{"formula": "Nb-Mn-Ir compound NbMn₄Ir", "sg": "F4̄3m, cubic", "xc": "r2SCAN", "shortest Mn–Mn bond length [Å]": 2.41, "first-neighbor distance r(Mn–Ir) [Å]": 2.86, "first-neighbor distance r(Nb–Mn) [Å]": 2.87}